DFT results

crystal, symmetry, system, theory, remark, result
tetragonal LiBeAs (lithium beryllium arsenide), "P4/nmm, No. 129", -, r²SCANh, -, electronic contribution to the dielectric constant 7.84; lowest zone-centre optical mode frequency 123 cm⁻¹; maximum zone-center phonon frequency with LO-TO splitting 576 cm⁻¹
tetragonal Li2PtF6 (lithium platinum fluoride), "P4_2/mnm, No. 136", -, r2SCAN, -, ε(0) 5.7
monoclinic NbVO4 (niobium vanadium oxide), "C2/m, No. 12", -, r²SCAN+U, -, shortest Nb–O bond length 1.80 Å; shortest V–O bond length 1.93 Å
tetragonal ZrNi2Rh intermetallic, "P4/mmm, No. 123", -, r2SCAN, -, R(450 nm) 64 %; R(550 nm) 63 %; R(633 nm) 58 %; R(650 nm) 57 %
tetragonal BaPtAgSb2 (barium platinum silver antimonide), "P4/nmm, No. 129", -, r²SCAN+rVV10, -, unscreened free-carrier plasma energy ħω_p 3.87 eV; smallest eigenvalue of the unscreened plasma frequency tensor 2.68 eV; ħω of the lowest plasmon 11.97 eV; solar absorptance of an opaque sample 49 %; visible light transmittance of a 10 nm film 43 %; width of the hyperbolic frequency range 0.00 eV
β-SnB4O7, -, O interstitial, HSE06, -, donor level (+1/0) above Ev 0.26 eV; donor level (+1/0) below Ec 4.54 eV; transition level (0/-2) above Ev 2.56 eV; transition level (0/-2) below Ec 2.23 eV
tetragonal SrPt2O4 (strontium platinum oxide), "I4_1/a, No. 88", -, r2SCAN, -, perceptual lightness L* 40; color coordinate a* 38; b* -2; C* 38
triclinic C20H28Cd3N2O20, "P-1, No. 2", -, r²SCAN+rVV10, -, C11 34.7 GPa; C12 31.1 GPa; C13 23.0 GPa; C22 92.5 GPa; C23 43.8 GPa; C33 76.1 GPa
rhombohedral GdMo16O44 (gadolinium molybdenum oxide), "R-3, No. 148", -, r2SCAN, -, shear modulus 31 GPa; Young's modulus (Y) 75 GPa
monoclinic Hf3Zr3Pt4 intermetallic, "Pm, No. 6", -, r2SCAN, -, N(EF) with SOC 0.93 per eV per atom; binding energy per atom relative to free atoms (SOC included) 6.44 eV/atom
alpha-NiMoO4, "C2/m, No. 12", "Co dopant on a Mo site (site 2 of 2), on 1 of 4 sublattice sites", vdW-DF-cx, doubtful: it includes the strain energy of another functional's geometry, energy of substitution 6.06 eV
orthorhombic Mg6PdIn5 intermetallic, "Cmmm, No. 65", -, r2SCAN, -, DOS at EF 0.34 per eV per atom